Calculated properties

ZrHfO4 (P-4m2, tetragonal)
functional: GGA-PBEsol
unit cell volume: 66.12 Å³
number of formula units Z: 1
volume per atom: 11.02 Å³

CoPd2 (Immm, orthorhombic)
functional: r2SCAN meta-GGA
unit cell volume: 83.22 Å³
number of formula units Z: 2
volume per atom: 13.87 Å³

CaNb2N2 (P-3m1, trigonal)
functional: r2SCAN meta-GGA
unit cell volume: 68.80 Å³
number of formula units Z: 1

Ti2ZrNi4Sb4 (I-42m, tetragonal)
functional: GGA-PBEsol
unit cell volume: 407.9 Å³
number of formula units Z: 2

NiCu2 (Fm-3m, cubic)
functional: PET-OMat-S (machine-learned potential)
unit cell volume (12 atoms): 163.0 Å³
volume per atom: 13.58 Å³

La3AgO (Pnma, orthorhombic)
functional: r²SCAN+rVV10
unit cell volume: 507.8 Å³
number of formula units Z: 4

TaMoIr2Si2 (Pmc21, orthorhombic)
functional: GGA-PBE
remark: doubtful
unit cell volume: 177.0 Å³
number of formula units Z: 2

Al31Bi2Sb15As16 (P1, triclinic)
functional: HSEsol
unit cell volume: 1652 Å³
number of formula units Z: 1
volume per atom: 25.82 Å³